Q: What does r²SCAN give for Rh2InSb in Pmn2_1?
A: The volume of the conventional unit cell (Z = 2) is 150.0 Å³ and the volume per atom is 18.75 Å³.

Task: estimate the rev-vdW-DF2 result for ZnPS3 in C2/m.
Answer: volume of the conventional unit cell (Z = 4) 395.9 Å³

Task: estimate the r²SCAN result for BaP4O11 in P2_1/c.
Answer: conventional cell volume 1126 Å³ and number of atoms in the cell 64

Q: What does SevenNet-0 (machine-learned potential) give for NbWMoFe in Imm2?
A: The volume of the unit cell is 122.6 Å³, the number of atoms in the cell is 8 and the volume per atom is 15.33 Å³.

Task: estimate the PET-OMAD-S (machine-learned potential) result for Cs6OCl4 in R-3c.
Answer: cell volume V (hexagonal axes) 2459 Å³ and number of atoms in the cell 66

Task: estimate the r2SCAN+U result for MnFe2O2F4 in P-42_1m.
Answer: unit cell volume (Z = 4) 416.9 Å³ and volume per atom 11.58 Å³

Q: What does r²SCAN give for Ba2BiCuO6 in I4/mmm?
A: The unit-cell volume is 284.0 Å³ and the number of formula units Z is 2.

Q: What does r²SCAN give for ordered Ba0.5Ca0.5HfO3 in P4/mmm?
A: The unit cell volume (10 atoms) is 139.4 Å³ and the volume per atom is 13.94 Å³.

Task: estimate the PET-OMat-S (machine-learned potential) result for TiMoN2 in P-6.
Answer: unit cell volume 127.3 Å³, number of atoms in the cell 12 and volume per atom 10.60 Å³

Q: What does vdW-DF3-opt2 give for Ba2BO3Br in P321?
A: The unit cell volume is 172.3 Å³ and the number of atoms in the cell is 7.

Task: estimate the PBEsol result for V2AlN in P6_3/mmc.
Answer: volume of the unit cell 91.27 Å³ and number of atoms in the cell 8

Task: estimate the SevenNet-0+D3(BJ) (machine-learned potential) result for C2H8FN4O4P in Cc.
Answer: unit-cell volume 740.1 Å³, number of atoms in the cell 80 and volume per atom 9.251 Å³

Q: What does r2SCAN+rVV10 give for Tl2Ag2SnTe4 in P2/c?
A: The conventional cell volume (Z = 2) is 571.1 Å³.

Task: estimate the r²SCAN result for ZnIn2SnP4 in I-42m.
Answer: unit-cell volume (Z = 2) 386.6 Å³

Q: What does r²SCAN give for MnFeGaGe2 in P3m1?
A: The volume of the unit cell is 75.95 Å³ and the number of formula units Z is 1.

Task: estimate the r²SCAN result for CoNi2B in Pnma.
Answer: conventional cell volume (16 atoms) 147.8 Å³ and volume per atom 9.240 Å³

Q: What does LDA give for VSnS2Se2 in Pm?
A: The cell volume V is 122.6 Å³ and the number of atoms in the cell is 6.

Task: estimate the r²SCAN result for Ta4Rh7Pt9 in P4/mmm.
Answer: unit cell volume (40 atoms) 598.8 Å³

Task: estimate the MACE-MPA-0 (machine-learned potential) result for Pd3CuGa2 in Ibam.
Answer: unit cell volume 363.7 Å³ and number of atoms in the cell 24

Task: estimate the MACE-MPA-0 (machine-learned potential) result for Ta3NbCo8Ga4 in Pm-3m.
Answer: unit-cell volume 208.3 Å³, number of formula units Z 1 and volume per atom 13.02 Å³

Q: What does r2SCAN+U give for CsCdMoF6 in Imma?
A: The cell volume V (Z = 4) is 680.4 Å³.

Task: estimate the r²SCAN result for ScCo2Pb in Fm-3m.
Answer: unit cell volume (Z = 4) 249.8 Å³ and volume per atom 15.61 Å³

Task: estimate the r²SCAN result for Nb4WRh in P2/m.
Answer: unit cell volume (Z = 2) 202.6 Å³

Q: What does r²SCAN give for NbMo4 in C2/m?
A: The unit cell volume (10 atoms) is 160.4 Å³ and the volume per atom is 16.04 Å³.

Task: estimate the r2SCAN+D4 result for P2IBrCl6 in Cm.
Answer: conventional cell volume 668.2 Å³ and number of formula units Z 2

Q: What does LAK give for MgZn2S2Se in P3m1?
A: The unit-cell volume is 133.4 Å³ and the number of formula units Z is 1.

Q: What does PBEsol give for Cs3SO4F in P-43m?
A: The unit cell volume (Z = 1) is 204.0 Å³.

Task: estimate the r2SCAN+rVV10 result for Ni2Te in P4/nmm.
Answer: unit cell volume 273.8 Å³, number of formula units Z 6 and volume per atom 15.21 Å³

Q: What does TM give for Ni3AgCuIn3 in Pmm2?
A: The unit cell volume is 122.5 Å³ and the number of formula units Z is 1.

Q: What does r2SCAN+U give for Zn4TiO5 in Pmn2_1?
A: The unit cell volume (20 atoms) is 237.6 Å³.

Task: estimate the PBE result for ordered In0.5Ga0.5AlO3 in R3.
Answer: volume of the conventional unit cell (hexagonal axes, 30 atoms) 303.5 Å³

Q: What does MACE-MPA-0 (machine-learned potential) give for ordered PtGe0.5Si0.5 in P2_1/m?
A: The unit cell volume is 127.6 Å³, the number of atoms in the cell is 8 and the volume per atom is 15.95 Å³.